[DFT (PBE)] bronze-phase TiO2: unit cell volume (Z = 8) = 293.4 Å³
[Stillinger-Weber (force field)] Hg2SSe (P3m1): unit cell volume (4 atoms) = 106.3 Å³